Simulation summary

We ran a dielectric-dependent hybrid + spin-orbit coupling on the β-Al0.75Ga1.25O3–β-Al1.5In0.25Ga0.25O3 heterointerface, (−201) orientation, at the in-plane lattice constant of β-Al0.75Ga1.25O3 and found that its electron barrier from the first layer into the second is 0.410 eV, its computed first layer's gap is 5.95 eV and its computed second layer's gap is 6.37 eV.
We ran r²SCAN on monoclinic TlAgV2O6 [#15] and found that its field gradient Vzz (Tl) is -8.82 ×10²¹ V/m², its field gradient's asymmetry (Tl) is 0.13, its field gradient Vzz (Ag) is 3.49 ×10²¹ V/m², its field gradient's asymmetry (Ag) is 0.47, its field gradient Vzz (V) is -3.82 ×10²¹ V/m² and its field gradient's asymmetry (V) is 0.38.
We ran r2SCAN+U on CoSb2O6 [P42/mnm] and found that its bulk modulus is 199 GPa.
When tetragonal ordered Ba0.25Sr0.75 [#123] is calculated with r²SCAN, the volume is 58 Å³/atom.
When orthorhombic RbMgMoF6 [#74] is calculated with HSE, the computed band gap is 3.8 eV.
We ran PET-OMAD-S (machine-learned potential) on trigonal ordered Mg0.375Cd0.125Zn0.5S [#156] and found that its lowest optical phonon at the zone centre (negative if imaginary) is 26.78 cm⁻¹, its mean lattice thermal conductivity at 300 K is 8.659 W/(m K), its lattice thermal conductivity across the c axis at 300 K is 10.65 W/(m K), its lattice thermal conductivity along the c axis at 300 K is 4.668 W/(m K) and its mean lattice thermal conductivity at 300 K with a single isotope of each element is 9.025 W/(m K).
When orthorhombic Al2Ga2N2PAs [#38] (Amm2 order with 67% unlike pairs) is calculated with r²SCAN, the volume is 16 Å³/atom.
We ran r2SCAN+rVV10 on monoclinic SnTa2Te4 [#14] and found that its elastic constant (C46) is 1.9 GPa.
When orthorhombic K2ZrS3 [#63] is calculated with r2SCAN+rVV10 shifted to the HSE06 gap, the refractive index at 589 nm (along a) is 2.14, the refractive index at 589 nm (along b) is 2.22 and the refractive index at 589 nm (along c) is 2.41.
When Ca2FeN2 [C2/m] (at 600 K) is calculated with r²SCAN, the frequency below which heat is carried (50%) is 79 cm-1 and the frequency below which heat is carried (90%) is 185 cm-1.
We ran r²SCAN on tetragonal Co11Ga [#123] and found that its bulk modulus is 201 GPa.
When C6H4N3NaO3S [P21/c] is calculated with HSE, the computed least direct gap is 4.34 eV and the computed band gap with spin-orbit coupling is 4.34 eV.
We ran r2SCAN+rVV10 on triclinic C38H8F20Mo2N2O8 [#2] and found that its mean Bader basin volume (N) is 13.7 Å³, its mean Bader basin volume (H) is 6.4 Å³, its mean Bader basin volume (Mo) is 13.6 Å³, its mean Bader basin volume (C) is 8.5 Å³, its mean Bader basin volume (O) is 15.2 Å³ and its mean Bader basin volume (F) is 15.2 Å³.
We ran rVV10 on an isolated sheet of monoclinic In3Ga3STe5 [#8] (2 layers) and found that its mean electron mass is 0.31 m_e.
When monoclinic TlMnTc2O8 [#12] is calculated with r²SCAN, the sizes of spin moments (with spin-orbit coupling, Mn) is 3.84 μB and the net spin moment (with spin-orbit coupling) is 4.00 μB per formula unit.
We ran r²SCAN on tetragonal CaMnSb2(1 0 3) [#129] and found that its surface energy is 0.6 J/m2.